[r2SCAN shifted to the HSE06 gap with spin–orbit coupling] cubic Fr2LiBiBr6 (Fm-3m): n_∞ = 2.05, electronic part of the relative permittivity (ε_el) = 4.19, optical constant n at 589 nm = 2.18, Abbe number = 8.7, direct absorption onset at α = 1 μm⁻¹ = 3.12 eV, calculated blueshift of the absorption onset from the bandgap = 0.38 eV
[r2SCAN+rVV10] rhombohedral LaYTeSe (R3m): density of states at the Fermi level with spin-orbit coupling = 0.20 per eV per atom
[r²SCAN] Ca2Ni4ZnSn3 (P-4m2): Drude plasma energy ħΩ_p = 4.45 eV, r.m.s. Fermi speed = 4.96 ×10⁵ m/s, figure of merit ρ_0λ = 12.7 ×10⁻¹⁶ Ω m², smallest intraband plasma frequency = 3.65 eV, maximum Drude plasma frequency = 4.81 eV, resistivity–mean free path product along the best axis = 10.6 ×10⁻¹⁶ Ω m²
[r²SCAN] monoclinic Sc4Ti2Sn3C3 (C2/c), Mössbauer hyperfine parameters of 119Sn: ⟨δ⟩ relative to CaSnO3 or SnO2 = 2.16 mm/s
[BEEF-vdW] delta-Sb2Te, +1% isotropic strain within the (0001) plane: lowest zone-center optical phonon frequency (negative if imaginary) = 21.19 1/cm
[r2SCAN+rVV10] BaAg2SnSe2S2 (C2): VB1–VB2 splitting = 1.79 eV
[G0W0 with the Bethe-Salpeter equation (from r2SCAN)] orthorhombic CsZnScS3 (Cmcm): lowest direct exciton energy (G0W0+BSE) = 3.50 eV, calculated electron–hole binding energy counted in the optical gap E_opt = 0.47 eV
[r2SCAN+rVV10] trigonal CuSnP (P-3m1): average volume per atom = 18.6 Å³ per atom